Calculated properties

Calculations on CsCrP2O7 (P21/c) with r2SCAN+U yield a rms displacement along one axis at 0 K (Cs) of 0.044 Å, a rms displacement along one axis at 0 K (Cr) of 0.037 Å, a rms displacement along one axis at 0 K (P) of 0.039 Å and a rms displacement along one axis at 0 K (O) of 0.059 Å.
With DFT (r2SCAN), we obtain for Ba2CrRuO6 (P63mc) a largest atomic moment of 2.11 μB and a magnetisation of 0.00 T.
Calculations on K3In3Si20 (Pm-3n) with DFT (r2SCAN) yield a density of 2.88 g/cm³, an energy above competing phases of 21 meV/atom and a cohesive energy of 4.01 eV/atom.
Calculations on Hf3NbSn2C2 (P3m1) with DFT (r2SCAN) yield a calculated band gap of 0.00 eV.